tetragonal Na3WO4Cl (P4/nmm, no. 129), T/K = 300 / DFT-r2SCAN / a-axis κ_ph within one 100 nm crystallite: 1.1 W/m·K / lattice contribution to the thermal conductivity along b within one grain of size 100 nm: 1.1 W/m·K / lattice thermal conductivity along the c axis within a single 100 nm grain: 0.86 W/m·K
rhombohedral Sc8PSe4S3 (R-3m, no. 166) / DFT-r2SCAN / incompressibility: 94 GPa
CaRhSi (P4/nmm) / GAM / volume: 19.7 A^3/atom
tetragonal Cs2PbAt2Cl2 (I4/mmm, no. 139) / DFT-HSE06 / calculated energy band gap: 2.97 eV
tetragonal TlCuO (I-4m2, no. 119) / DFT-r2SCAN / ΔE(VB1–VB2): 0.00 eV
PtTeSe/MoSTe bilayer / r2SCAN+rVV10 (remark: unreliable, as it has next to no gap) / binding energy per unit area: 16.71 meV Å⁻² / d_int: 3.625 Å
tetragonal La2Au4Ga3Sn (P-4m2, no. 115) / DFT-r2SCAN / incompressibility: 96 GPa
alpha-magnesium bismuthide (P-3m1, no. 164), Zn-on-Mg substitution (Zn_Mg), Wyckoff position 2d (1/3, 2/3, 0.37), most favorable growth conditions for the defect / r2SCAN+rVV10 with HSE06 band edges / formation energy with the Fermi level at midgap: 0.19 eV
Pb3GeO5 (P21), Cl on O's site, site 2a at 0.12 0.69 0.89 / r2SCAN with HSE06 band edges (remark: further charges may be stable) / charge-state transition level (+1/0) referenced to the VBM: 3.27 eV / charge-state transition level (+1/0) under the CBM: 0.03 eV
rhombohedral Sr4SnO6 (R-3c, no. 167) / DFT-r2SCAN / Sn-site V_zz: -1.06 ×10²¹ V/m² / η_Q(Sn): 0.00 / O-site V_zz: 5.60 ×10²¹ V/m² / η_Q(O): 0.33 / magnitude of C_Q(O): 3.46 MHz / highest NQR transition frequency for O: 1.02 MHz
LaBi3Te6 (P21/m) / r2SCAN+rVV10 / formation energy relative to the convex hull: 27 meV/atom / cohesive energy (E_coh): 3.34 eV atom⁻¹ / D_calc: 7.14 g/cm³ / formation energy with SOC: -0.586 eV atom⁻¹
rhombohedral Pt3TeS8 (R-3m, no. 166) / r2SCAN+rVV10 / shear modulus G: 21.0 GPa / elastic modulus: 53.7 GPa / Poisson ratio: 0.28 / D_calc: 6.40 g/cm³ / B: 29.6 GPa / A^U: 5.4
rhombohedral Ca4ZnO5 (R-3m, no. 166) / DFT-r2SCAN / high-frequency dielectric constant ε_∞ (r2SCAN): 3.77
tetragonal Ca2La2Ru (P4/mmm, no. 123) / DFT-r2SCAN / worst-axis ρ_0λ: 31.9 ×10⁻¹⁶ Ω m²
hexagonal Zr10In3Bi3 (P-62m, no. 189) / DFT-r2SCAN / shortest Zr–Zr distance: 2.86 Å / nearest-neighbour Zr–In distance: 2.93 Å / nearest-neighbour Zr–Bi distance: 2.97 Å
tetragonal CuAlGeS4 (I-4, no. 82), H in an interstitial position (H_i) / r2SCAN with HSE06 band edges / charge-state transition level (+1/-1) referenced to the VBM: 1.91 eV / charge-state transition level (+1/-1) under the CBM: 1.06 eV